{"formula": "Ge3O4", "sg": "P42/mbc", "case": "at 600 kelvin", "xc": "r2SCAN", "κL along a in a single 100 nm grain [W/mK]": 2.6, "single-grain lattice thermal conductivity κl (b axis, 100 nm grain) [W/mK]": 2.6, "lattice thermal conductivity along the c axis within a single 100 nm grain [W/mK]": 5.0}
{"formula": "CaZn11", "sg": "I41/amd", "xc": "r2SCAN", "3d-projected local density of states at the Fermi level per eV per calcium atom": 0.32, "3d-projected local density of states at the Fermi level per eV per zinc atom": 0.004}